## orthorhombic ordered MgTe0.5Se0.5 in Pmmn
the study of doping limits (r2SCAN+rVV10, against HSE06's band edges) results
p-type pinning level E_pin − E_VBM: -0.44 eV
n-type pinning energy below the CBM: -0.07 eV
max(n-type doping limit below CBM, p-type doping limit above VBM): -0.07 eV

## orthorhombic AlZn2O2N in Pca2_1
the study of doping limits (r2SCAN+rVV10, against HSE06's band edges) results
p-type pinning level E_pin − E_VBM: 1.92 eV
n-type pinning energy below the CBM: 0.31 eV

## monoclinic TiPb3O5 in P2_1/m
the study of doping limits (r2SCAN+rVV10, against HSE06's band edges) results
p-type pinning level E_pin − E_VBM: 0.26 eV
n-type pinning energy below the CBM: 0.19 eV

## Ba2Bi2O5 in Pnma
the study of doping limits (r2SCAN, against HSE06's band edges) results
p-type pinning level E_pin − E_VBM: 0.71 eV
n-type pinning energy below the CBM: 0.08 eV